r²SCAN gives Ta4Mn5Al (space group P4/mmm) a Fermi-level density of states g(E_F) in the presence of SOC of 0.30 per eV per atom and a cohesive energy including spin-orbit coupling of 5.11 eV/atom.

r²SCAN gives tetragonal TaRh2Pt6 (space group P4_2/mnm, #136) a Fermi-level density of states g(E_F) in the presence of SOC of 0.93 per eV per atom and a cohesive energy including spin-orbit coupling of 5.86 eV/atom.